Computed values

With r²SCAN + spin-orbit coupling, we obtain for valence-band holes in InSiS₃ (No. 12) a Seebeck coefficient at 600 K (doping 1e+18 per cm³) of 746 μV/K, a Seebeck coefficient at 600 K (doping 1e+19 per cm³) of 548 μV/K, a Seebeck coefficient at 600 K (doping 1e+20 per cm³) of 349 μV/K and a Seebeck coefficient at 600 K (doping 1e+21 per cm³) of 154 μV/K. Calculations on In6PAs5 (P3m1) with r2SCAN meta-GGA (remark: without LO-TO splitting) yield a highest zone-center phonon of 317 cm-1. With r2SCAN meta-GGA, we obtain for the (111) surface plane of Ba₅Nb₂O₉(O₂) (No. 15) a surface energy of 0.8 J/m2. With HSE06 hybrid DFT, we obtain for a vacancy of O next to a vacancy of Y in cubic Y2O3 (Ia-3) (remark: at or just beyond a band edge in HSE06) a transition level above valence band (-3/-4) of 5.91 eV and a transition level below conduction band (-3/-4) of -0.25 eV. Calculations on CrMoSi₃C₅ (No. 160) with SCAN+rVV10 yield a magnetic moment of 0.2 μB/atom. Calculations on VMo3Se8 (P-6m2) (at 300 K) with r²SCAN+rVV10 yield a frequency below which heat is carried (50%) of 67 cm-1 and a frequency below which heat is carried (90%) of 125 cm-1. With r2SCAN meta-GGA, we obtain for Li₃PaZr₂Se₆ (No. 12) a sizes of spin moments (with spin-orbit coupling, Pa) of 0.81 μB and a sizes of spin moments (with spin-orbit coupling, Zr) of 0.52 μB. Calculations on Nb₂FeNi₃ (No. 194) with r2SCAN meta-GGA yield a formation energy of -0.2 eV/atom. With DFT-LDA, we obtain for AuSnSb (No. 156) (at 1.5 GPa) a calculated band gap of 0.0 eV. With r2SCAN meta-GGA, we obtain for Y₂GaAl₄Si (No. 38) (+1.5% biaxial strain in the (001) plane) a density of states within about 0.2 eV of the Fermi level of 0.226 states/eV per atom and a mean in-plane stress, positive in tension of 1.587 GPa. Calculations on the point defect Ga_Ge in SrRuFeGe₂ (No. 119) (25% Ga) with DFT (PBEsol) yield a lattice constant a of 4.063 Å, a lattice constant c of 10.97 Å, a mean distance from the doped site to its 4 nearest neighbours of 2.454 Å and a change in volume per atom of 0.533 %. With r²SCAN+rVV10, we obtain for amorphous aluminum sodium oxide (Na/(Al+Na) = 0.29) (remark: a learned potential made the glass) a mean Born charge (Al) of 2.53 e, a mean Born charge (Na) of 1.07 e and a mean Born charge (O) of -1.74 e.